{"formula": "SrCa2TeSe2", "sg": "Cm, #8", "xc": "DFT (r2SCAN)", "conventional cell volume [Å³]": 715.6, "number of atoms in the cell": 24, "volume per atom [Å³]": 29.82}